Formula; Space group; Theory; Cell volume V (16 atoms) [Å³]
AlFe2Ti; Fm-3m, No. 225; r²SCAN; 194.2